Task: estimate the HSE06 result for the O4 Sr3 Zn1 (221) surface (Cmmm) (O termination above 2 Sr, from the bulk band edges).
Answer: surface electron affinity 0.9 eV

Task: estimate the r2SCAN result for the weberite-type Ag2MgInF7 (011) surface (half a plane of F termination above F and F, from the bulk band edges).
Answer: surface electron affinity 5.0 eV

Task: estimate the r2SCAN+rVV10 result for the Mo1 O3 (010) surface (Cmcm) (O termination above Mo, from the bulk band edges).
Answer: surface electron affinity 8.0 eV
Measurements on Mo1 O3 (Pnma) find a surface electron affinity of 6.4 eV.

Q: What does r2SCAN+D4 give for the (11-20) surface of In3Ga2P2Sb3 (R3m) (6.5 Å film)?
A: The surface electron affinity is 4.5 eV.

Q: What does r2SCAN+U give for the Al1 O6 Ti1 V2 (10-14) surface (R3) (O termination above 2 O, from the bulk band edges)?
A: The surface electron affinity is 4.2 eV.

Q: What does r2SCAN give for the Cu1 F11 Na1 Zr2 (010) surface (P-1) (half a plane of CuF2 termination above F, from the bulk band edges)?
A: The surface electron affinity is 6.1 eV.

Q: What does r2SCAN+rVV10 give for the Hg1 Te2 Zn1 (010) surface (Pna21) (8.9 Å thin film)?
A: The surface electron affinity is 3.7 eV.

Task: estimate the r2SCAN result for the (011) surface of ScVPt2Sn2 (Pmn21) (ending in ScPt0.5 (out of ScPtSn) over Sn, from the bulk band edges).
Answer: surface electron affinity 3.0 eV

Q: What does HSE06 give for the O4 Se4 Ti1 Y4 (001) surface (C2/m) (O termination above 2 Y, from the bulk band edges)?
A: The surface electron affinity is 4.0 eV.

Q: What does r2SCAN give for the In1 O3 Sc1 (10-14) surface (R-3) (O termination above 2 O, from the bulk band edges)?
A: The surface electron affinity is 3.6 eV.

Task: estimate the HSE06 result for the (001) surface of Ba2BiTaO6 (C2/m) (ending in half a plane of Bi over O, from the bulk band edges).
Answer: surface electron affinity 0.2 eV

Q: What does HSE06 give for the (110) surface of RbPSe6 (Pca21) (ending in RbSe over 2 Se, from the bulk band edges)?
A: The surface electron affinity is 3.0 eV.